Simulation summary

Task: estimate the r²SCAN+rVV10 result for Zr2SiAsTe2 (space group P-4m2) (remark: metallic, and in good metals electrons carry most of the heat).
Answer: K/μ 1.37, longitudinal acoustic velocity 3.91 km/s, shear sound velocity 2.38 km/s, average sound speed v_avg 2.63 km/s, Debye temperature TD 274 K and κL,min 0.59 W/m-K

Q: What does r2SCAN give for ZrV6Ge6 (space group #191) (remark: metallic, and in good metals electrons carry most of the heat)?
A: The K/μ is 1.40, the longitudinal acoustic velocity is 6.66 km/s, the shear sound velocity is 4.03 km/s, the average sound speed v_avg is 4.45 km/s, the Debye temperature TD is 539 K and the κL,min is 1.4 W/m-K.

Task: estimate the r2SCAN result for LaMgSi (space group #139) (remark: metallic, and in good metals electrons carry most of the heat).
Answer: K/μ 1.38, longitudinal acoustic velocity 5.19 km/s, shear sound velocity 3.15 km/s, average sound speed v_avg 3.48 km/s, Debye temperature TD 355 K and κL,min 0.75 W/m-K

Q: What does r²SCAN+rVV10 give for Sb2S6O21 (space group P-1)?
A: The K/μ is 1.70, the longitudinal acoustic velocity is 3.75 km/s, the shear sound velocity is 2.15 km/s, the average sound speed v_avg is 2.39 km/s, the Debye temperature TD is 301 K and the κL,min is 0.80 W/m-K.

Q: What does r2SCAN give for Ca8In (space group I4/mmm) (remark: metallic, and in good metals electrons carry most of the heat)?
A: The K/μ is 1.63, the longitudinal acoustic velocity is 4.23 km/s, the shear sound velocity is 2.46 km/s, the average sound speed v_avg is 2.73 km/s, the Debye temperature TD is 241 K and the κL,min is 0.45 W/m-K.

Q: What does r²SCAN+U give for Ba2NiUO6 (space group Fm-3m)?
A: The K/μ is 2.12, the longitudinal acoustic velocity is 5.18 km/s, the shear sound velocity is 2.78 km/s, the average sound speed v_avg is 3.11 km/s, the Debye temperature TD is 379 K and the κL,min is 1.0 W/m-K.

Task: estimate the r2SCAN result for YIn (space group Cmcm) (remark: metallic, and in good metals electrons carry most of the heat).
Answer: K/μ 1.82, longitudinal acoustic velocity 4.22 km/s, shear sound velocity 2.37 km/s, average sound speed v_avg 2.64 km/s, Debye temperature TD 258 K and κL,min 0.54 W/m-K

Q: What does r2SCAN give for Ca3Ag6Sn5 (space group Immm) (remark: metallic, and in good metals electrons carry most of the heat)?
A: The K/μ is 2.36, the longitudinal acoustic velocity is 3.79 km/s, the shear sound velocity is 1.97 km/s, the average sound speed v_avg is 2.21 km/s, the Debye temperature TD is 230 K and the κL,min is 0.53 W/m-K.

Q: What does r2SCAN give for NbRhGe (space group #62) (remark: metallic, and in good metals electrons carry most of the heat)?
A: The K/μ is 2.24, the longitudinal acoustic velocity is 6.05 km/s, the shear sound velocity is 3.20 km/s, the average sound speed v_avg is 3.58 km/s, the Debye temperature TD is 428 K and the κL,min is 1.1 W/m-K.

Task: estimate the r2SCAN result for Y4Fe4Al (space group #12) (remark: metallic, and in good metals electrons carry most of the heat).
Answer: K/μ 2.19, longitudinal acoustic velocity 4.51 km/s, shear sound velocity 2.40 km/s, average sound speed v_avg 2.68 km/s, Debye temperature TD 290 K and κL,min 0.68 W/m-K

Q: What does r2SCAN give for Sc4AsP2S (space group #10) (remark: metallic, and in good metals electrons carry most of the heat)?
A: The K/μ is 1.42, the longitudinal acoustic velocity is 7.14 km/s, the shear sound velocity is 4.31 km/s, the average sound speed v_avg is 4.76 km/s, the Debye temperature TD is 532 K and the κL,min is 1.2 W/m-K.

Task: estimate the r2SCAN result for Ba4PdAu3 (space group #25) (remark: metallic, and in good metals electrons carry most of the heat).
Answer: K/μ 2.37, longitudinal acoustic velocity 2.58 km/s, shear sound velocity 1.34 km/s, average sound speed v_avg 1.50 km/s, Debye temperature TD 139 K and κL,min 0.28 W/m-K

Task: estimate the r2SCAN result for RuSi64 (space group P-43m).
Answer: K/μ 1.47, longitudinal acoustic velocity 8.73 km/s, shear sound velocity 5.21 km/s, average sound speed v_avg 5.77 km/s, Debye temperature TD 634 K and κL,min 1.5 W/m-K

Task: estimate the r²SCAN+rVV10 result for Sr6In2ON (space group Fm-3m).
Answer: K/μ 1.32, longitudinal acoustic velocity 4.34 km/s, shear sound velocity 2.67 km/s, average sound speed v_avg 2.94 km/s, Debye temperature TD 287 K and κL,min 0.58 W/m-K

Task: estimate the r2SCAN result for NdRhGe (space group Pnma) (remark: metallic, and in good metals electrons carry most of the heat).
Answer: K/μ 2.78, longitudinal acoustic velocity 4.17 km/s, shear sound velocity 2.06 km/s, average sound speed v_avg 2.31 km/s, Debye temperature TD 254 K and κL,min 0.63 W/m-K

Q: What does r²SCAN+rVV10 give for Ga2Te5 (space group #9)?
A: The K/μ is 1.63, the longitudinal acoustic velocity is 2.55 km/s, the shear sound velocity is 1.48 km/s, the average sound speed v_avg is 1.65 km/s, the Debye temperature TD is 154 K and the κL,min is 0.30 W/m-K.